Calculated properties

Al3PdIr2Zr2Hf (Amm2)
functional: r2SCAN
EFG asymmetry parameter η at the Hf site: 0.09
EFG tensor eigenvalue Vzz for Zr: 7.06 ×10²¹ V/m²
EFG asymmetry parameter η at the Zr site: 0.23

RuRh7Pt4 (P-3m1)
functional: r2SCAN
EFG asymmetry parameter η at the Ru site: 0.00